compound, symmetry, system, theory, remark, result
TiMoN2, "Imm2, No. 44", (001)-plane biaxial strain: -1.6%, DFT-PBE, -, energy relative to the unstrained structure 12.87 meV/atom; mean in-plane stress (negative in compression) -13.16 GPa
Rb, Im-3m, -0.8% biaxial strain in the (001) plane, SevenNet-0 (machine-learned potential), doubtful: the cell may not be fully relaxed, energy relative to the unstrained structure 0.000 meV/atom; mean in-plane stress (negative in compression) 0.000 GPa
ordered Ba0.5Sr0.5Zr0.5Ti0.5O3, "Pmm2, No. 25", uniaxially strained by +1.5% along [001], DFT-PBE, -, energy relative to the unstrained structure 1.042 meV/atom; longitudinal stress in uniaxial tension (+) or compression (−) 1.697 GPa
ordered Si0.5Ge0.25Sn0.25, "Pmm2, No. 25", (001)-plane biaxial strain: +2.25%, rev-vdW-DF2, -, energy relative to the unstrained structure 8.555 meV/atom; mean in-plane stress (negative in compression) 2.360 GPa
A7 Sb, -, uniaxially strained by -0.5% along [1-100], MACE-MPA-0 (machine-learned potential), doubtful: it relaxed to a cell whose proportions differ from the given one's by over 8%, energy relative to the unstrained structure 0.108 meV/atom; longitudinal stress in uniaxial tension (+) or compression (−) -0.216 GPa
monoclinic Cu2SnS3, -, (001)-plane biaxial strain: -2.4%, DFT (r2SCAN), -, energy relative to the unstrained structure 10.84 meV/atom; mean in-plane stress (negative in compression) -3.508 GPa
Ca2ZnN2, "I4/mmm, No. 139", (001)-plane biaxial strain: -0.8%, PET-MAD-S 1.6 (machine-learned potential), -, energy relative to the unstrained structure 1.134 meV/atom; mean in-plane stress (negative in compression) -1.454 GPa
ordered Mg0.5Zn0.5O, "R3m, No. 160", (0001)-plane biaxial strain: -0.75%, PBE+D3, -, energy relative to the unstrained structure 1.142 meV/atom; mean in-plane stress (negative in compression) -1.839 GPa
GaBPSb, "P3m1, No. 156", uniaxially strained by -3% along [0001], MACE-MPA-0 (machine-learned potential), -, energy relative to the unstrained structure 7.837 meV/atom; longitudinal stress in uniaxial tension (+) or compression (−) -4.174 GPa
MgAl2O4 spinel, Fd-3m, "-3% uniaxial strain along [001], other dimensions held", DFT-PBEsol, -, energy relative to the unstrained structure 7.704 meV/atom; longitudinal stress in uniaxial tension (+) or compression (−) -8.237 GPa
zinc-blende GaAs, "F-43m, No. 216", (001)-plane biaxial strain: +1.2%, GFN1-xTB (tight binding), -, energy relative to the unstrained structure 1.657 meV/atom; mean in-plane stress (negative in compression) 0.937 GPa
delafossite CuAlO2, "R-3m, No. 166", (0001)-plane biaxial strain: +0.5%, DFT-PBEsol, -, energy relative to the unstrained structure 0.322 meV/atom
GaSb-I, -, (110)-plane biaxial strain: +1.5%, LAK, -, energy relative to the unstrained structure 4.754 meV/atom; mean in-plane stress (negative in compression) 1.554 GPa
body-centered cubic Na, -, (110)-plane biaxial strain: +1%, EAM (force field), -, energy relative to the unstrained structure 0.345 meV/atom; mean in-plane stress (negative in compression) 0.138 GPa
MgO, "Fm-3m, No. 225", (111)-plane biaxial strain: +2%, PET-OMAD-S (machine-learned potential), -, energy relative to the unstrained structure 8.817 meV/atom; mean in-plane stress (negative in compression) 7.188 GPa
graphite (C), P63/mmc, "+2.4% biaxial strain in the (0001) plane, other dimensions held", GFN1-xTB (tight binding), -, energy relative to the unstrained structure 43.02 meV/atom; mean in-plane stress (negative in compression) 31.64 GPa
PbSi7C8, "P3m1, No. 156", uniaxially strained by -0.75% along [0001], PET-MAD-S 1.6 (machine-learned potential), -, energy relative to the unstrained structure 0.949 meV/atom; longitudinal stress in uniaxial tension (+) or compression (−) -3.474 GPa
rock-salt MgS, Fm-3m, -3% uniaxial strain along [110], SevenNet-0 (machine-learned potential), -, energy relative to the unstrained structure 5.097 meV/atom; longitudinal stress in uniaxial tension (+) or compression (−) -3.137 GPa
Li2ZrN2, "P-3m1, No. 164", (0001)-plane biaxial strain: -1.6%, MACE-MPA-0 (machine-learned potential), -, energy relative to the unstrained structure 6.264 meV/atom; mean in-plane stress (negative in compression) -6.119 GPa
rhombohedral Al4C3, -, (0001)-plane biaxial strain: -2.4%, PET-OMat-S (machine-learned potential), -, energy relative to the unstrained structure 18.64 meV/atom; mean in-plane stress (negative in compression) -11.15 GPa
ordered AlP0.6As0.4, "R3m, No. 160", uniaxially strained by +2% along [0001], GFN1-xTB (tight binding), -, energy relative to the unstrained structure 2.999 meV/atom; longitudinal stress in uniaxial tension (+) or compression (−) 2.225 GPa
GaSn, Imm2, +2% biaxial strain in the (001) plane, SevenNet-l3i5 (machine-learned potential), doubtful: it relaxed to a cell whose proportions differ from the given one's by over 8%, energy relative to the unstrained structure 3.193 meV/atom; mean in-plane stress (negative in compression) 1.084 GPa
In2GaN3, P-3m1, +3% biaxial strain in the (0001) plane, PBE+D3, -, energy relative to the unstrained structure 24.11 meV/atom; mean in-plane stress (negative in compression) 10.54 GPa
beta-cristobalite SiO2, "I-42d, No. 122", (001)-plane biaxial strain: +1.5%, DFT (r2SCAN), -, energy relative to the unstrained structure 0.401 meV/atom; mean in-plane stress (negative in compression) 0.630 GPa
CuAu-ordered Al0.5Ga0.5As, -, (110)-plane biaxial strain: +3%, DFT (r2SCAN), -, energy relative to the unstrained structure 14.66 meV/atom; mean in-plane stress (negative in compression) 3.308 GPa
SnGe4Te5, Cm, +2.4% biaxial strain in the (001) plane, DFT (r2SCAN), -, energy relative to the unstrained structure 8.078 meV/atom; mean in-plane stress (negative in compression) 1.838 GPa
hawleyite (CdS), -, (110)-plane biaxial strain: +1.5%, MACE-MPA-0 (machine-learned potential), -, energy relative to the unstrained structure 2.906 meV/atom; mean in-plane stress (negative in compression) 1.186 GPa
ordered PbS0.8Se0.2, "C2/m, No. 12", "(001) plane strained biaxially by +3%, remaining dimensions unchanged", DFT (LDA), -, energy relative to the unstrained structure 21.21 meV/atom; mean in-plane stress (negative in compression) 4.128 GPa
LiZnP, F-43m, -1% uniaxial strain along [001], rev-vdW-DF2, -, energy relative to the unstrained structure 0.567 meV/atom; longitudinal stress in uniaxial tension (+) or compression (−) -1.106 GPa
NaNCO, "R3m, No. 160", (11-20)-plane biaxial strain: +1%, DFT (r2SCAN), -, energy relative to the unstrained structure 0.649 meV/atom; mean in-plane stress (negative in compression) 0.806 GPa
Zn2SSe, P-4m2, +3% biaxial strain in the (001) plane, DFT (LDA), -, energy relative to the unstrained structure 9.954 meV/atom; mean in-plane stress (negative in compression) 2.570 GPa
2H-AlN, -, (0001)-plane biaxial strain: +1%, PET-OMAD-S (machine-learned potential), -, energy relative to the unstrained structure 2.835 meV/atom; mean in-plane stress (negative in compression) 4.226 GPa